compound; space group; case; theory; remark; result; measured
SrCaPdSi3; Fmmm, #69; -; r2SCAN meta-GGA; -; resistivity times mean free path along worst axis 53.5 ×10⁻¹⁶ Ω m²; -
SrZnSb; C2/m, #12; -; GGA-PBEsol; doubtful; "mean electronic relative permittivity 15.91; long-wavelength refractive index (mean over directions) 3.989"; -
YPd5Sn; P4/mmm; -; r2SCAN meta-GGA; -; "shear modulus 47.2 GPa; Young's modulus 127 GPa; Poisson ratio 0.34; density 9.76 g/cm³; hydrostatic bulk modulus 135 GPa; universal anisotropy index 0.63"; -
Sr2Pd4Ga3Sn; P-4m2, #115; -; r2SCAN meta-GGA; -; "shear modulus 23.5 GPa; Young's modulus 64.7 GPa; Poisson ratio 0.37; density 7.44 g/cm³; hydrostatic bulk modulus 85.2 GPa; universal anisotropy index 0.65"; -
Ba2BiInS5; Cmc2_1, #36; at 300 K; r2SCAN+rVV10; -; "median free path (heat carriers) 21 nm; median speed (heat carriers) 1.8 km/s; median lifetime (heat carriers) 12 ps"; -
Mn5Cr(PO4)6; P1, #1; -; r2SCAN+U; -; "bulk over shear modulus 2.97; longitudinal sound speed 7.50 km/s; transverse sound speed 3.62 km/s; mean sound speed 4.06 km/s; Debye temperature 530 K; minimum lattice thermal conductivity 1.6 W/(m K)"; -
BaCaCu2P2; P-3m1; -; r2SCAN meta-GGA; -; volume 20.7 Å³ per atom; -
IrAl3; P42/mnm; (100) surface, 13.1 Å film; v2-sregTM; -; calculated band gap 0.00 eV; -
InGeTe3; P-31m; -; DD-RSH-CAM with spin-orbit coupling; -; calculated excess of the least direct gap over the band gap by DD-RSH-CAM 0.22 eV; -
Ba3SiO5; I4/mcm, #140; rhodium substitutional on silicon (Rh_Si), 1 in 4; r2SCAN meta-GGA; -; "lattice constant a 7.261 Å; lattice constant c 11.62 Å; mean distance from the doped site to its 4 nearest neighbours 1.884 Å; change in volume per atom 1.982 %"; -
2H-NbSe2; -; -; r2SCAN+rVV10; -; calculated band gap 0.00 eV; band gap 0 eV (a metal, no gap)
Hf5Ru8In5; I4/m, #87; (210) slab; r2SCAN meta-GGA; -; work function 4.07 eV; -